{"formula": "N3Nb2V", "sg": "P-6m2", "xc": "PBE", "density of states within about 0.2 eV of the Fermi level [states/eV per atom]": 0.143}